formula & symmetry & system & functional & remark & result \\
\hline
Ag2In3 & P-3m1 & - & DFT-r2SCAN & - & energy above hull 60 meV/atom; cohesive energy 2.59 eV/atom; states at Fermi level 0.33 per eV per atom; unenhanced Sommerfeld coefficient 3.95 mJ/(mol K²); density 8.13 g/cm³ \\
LaV2 & P6/mmm & - & PBEsol+DMFT & not the ground state & electronic heat capacity coefficient γ 18.444 mJ/(mol K²) \\
Cd4Mn5SbTe8 & I-4m2 & - & r2SCAN+rVV10, quasi-harmonic to first order, at constant pressure, with the electrons' part, if any & - & heat capacity at constant pressure at 300 K by r2SCAN 439 J/(mol K) \\
Ti4Ta2C3S3 & C2/c & - & DFT-r2SCAN & - & energy above hull 0.0 meV/atom; cohesive energy 6.80 eV/atom; states at Fermi level 0.37 per eV per atom; unenhanced Sommerfeld coefficient 10.4 mJ/(mol K²); density 7.38 g/cm³; formation energy with spin-orbit coupling -1.270 eV/atom \\
Mo2Ag2CuAl3 & P4mm & - & PBEsol+DMFT & - & electronic heat capacity coefficient γ 8.488 mJ/(mol K²) \\
La3YAs4 & Cmmm & - & r2SCAN+rVV10 & - & energy above hull 18 meV/atom; cohesive energy 5.47 eV/atom; states at Fermi level 0.04 per eV per atom; unenhanced Sommerfeld coefficient 0.72 mJ/(mol K²); density 5.93 g/cm³ \\
NdSbO4 & P2_1/c & - & DFT-r2SCAN & - & vibrational entropy (50 K) 7.8 J/(mol K); vibrational entropy (100 K) 29.4 J/(mol K); vibrational entropy (200 K) 77.4 J/(mol K); vibrational entropy (298 K) 118.2 J/(mol K); vibrational entropy (600 K) 208.2 J/(mol K); vibrational entropy (1000 K) 280.8 J/(mol K) \\
Co2HfSi2 & I4/mmm & at p = 2 GPa & DFT-PBEsol & - & lowest optical phonon at the zone centre (negative if imaginary) 146.2 cm⁻¹; mean linear thermal expansion coefficient at 300 K 7.220 10⁻⁶/K; mean Grüneisen parameter at 300 K 1.685; heat capacity at constant pressure at 300 K 108.25 J/(mol K); entropy at 298.15 K 120.25 J/(mol K) \\
amorphous Zr54Ta27Hf19 oxide & - & - & r2SCAN+rVV10 & a learned potential made the glass & vibrational entropy at 300 K 2.31 k_B per atom; zero-point energy 69.4 meV/atom \\
Mg5Ga2As6 & Pbam & - & DFT-r2SCAN & - & energy above hull 108 meV/atom; cohesive energy 2.96 eV/atom; states at Fermi level 0.018 per eV per atom; unenhanced Sommerfeld coefficient 0.5 mJ/(mol K²); density 4.43 g/cm³ \\
Ca2Ag2In3 & C2/m & - & DFT-r2SCAN & - & energy above hull 62 meV/atom; cohesive energy 2.83 eV/atom; states at Fermi level 0.41 per eV per atom; unenhanced Sommerfeld coefficient 6.79 mJ/(mol K²); density 6.17 g/cm³ \\
InGa4Bi & F-43m & - & DFT-r2SCAN & - & energy above hull 218 meV/atom; cohesive energy 2.48 eV/atom; states at Fermi level 0.50 per eV per atom; unenhanced Sommerfeld coefficient 7.08 mJ/(mol K²); density 7.60 g/cm³; formation energy with spin-orbit coupling 0.185 eV/atom \\
HgCd2S3 & I-4m2 & - & DFT-PBEsol & - & lowest optical phonon at the zone centre (negative if imaginary) 32.52 cm⁻¹; mean linear thermal expansion coefficient at 300 K 3.630 10⁻⁶/K; mean Grüneisen parameter at 300 K 0.432; heat capacity at constant pressure at 300 K 139.68 J/(mol K); entropy at 298.15 K 232.26 J/(mol K) \\
KLiMnO2 & C2/m & - & r2SCAN+U & - & vibrational entropy (50 K) 9.0 J/(mol K); vibrational entropy (100 K) 32.0 J/(mol K); vibrational entropy (200 K) 78.0 J/(mol K); vibrational entropy (298 K) 115.5 J/(mol K); vibrational entropy (600 K) 193.5 J/(mol K); vibrational entropy (1000 K) 255.0 J/(mol K) \\
ScPdGa & Pnma & - & PBEsol+DMFT & - & electronic heat capacity coefficient γ 3.195 mJ/(mol K²) \\
spinel CdIn2O4 & - & - & DFT-r2SCAN & - & vibrational entropy (50 K) 13.3 J/(mol K); vibrational entropy (100 K) 43.4 J/(mol K); vibrational entropy (200 K) 105.0 J/(mol K); vibrational entropy (298 K) 156.8 J/(mol K); vibrational entropy (600 K) 265.3 J/(mol K); vibrational entropy (1000 K) 351.4 J/(mol K) \\